GGA-PBEsol predicts that tetragonal InV7 [I4/mmm] (face: (0 0 1)) has a contribution of {001} to the surface area of the equilibrium crystal shape (ECS) of 18.9 %.